We ran r2SCAN meta-GGA on orthorhombic Mg2PdZn in Cmcm and found that its absorption of a small sphere in water (400 to 700 nm) is 19 μm²/μm³ and its absorption of a small sphere in water (700 to 1350 nm) is 3.5 μm²/μm³.

We ran r2SCAN meta-GGA on Ni2PtCu in I-4m2 and found that its absorption of a small sphere in water (400 to 700 nm) is 15 μm²/μm³ and its absorption of a small sphere in water (700 to 1350 nm) is 3.3 μm²/μm³.